Computed values

formula & space group & system & functional & result \\
\hline
tetragonal Mn₂Co₂Ir₂GaSi & #115 & - & r2SCAN & theoretical band gap with SOC 0.00 eV \\
orthorhombic Ag₅PTe₂S₄ & #38 & - & HSE06 & theoretical band gap with SOC 0.15 eV \\
orthorhombic TiW₃B₄ & #25 & - & r2SCAN & theoretical band gap with SOC 0.00 eV \\
Cu2HgSnTeSe3 & Cm & - & r²SCAN+rVV10 & theoretical band gap with SOC 0.00 eV \\
tetragonal Ta₂MoIr & #123 & - & r2SCAN & theoretical band gap with SOC 0.00 eV \\
CdTe₀.₁S₀.₉ & #186 & chemically disordered alloy & HSE06 & theoretical band gap with SOC 1.87 eV; theoretical band-gap bowing 2.14 eV; bowing parameter b (with SOC) 3.05 eV \\
orthorhombic FeNiPt₂ & #47 & - & r2SCAN & theoretical band gap with SOC 0.00 eV \\
Cu3Te2 & P21/m & - & HSE06 & theoretical band gap with SOC 0.00 eV \\